Q: What does r2SCAN + spin-orbit coupling give for ScFeNiGe2 (I-4m2)?
A: The orbital moment of Ni for c-axis magnetisation is -0.001 μB and the μ_orb of Ni (spins ∥ [110]) is -0.004 μB.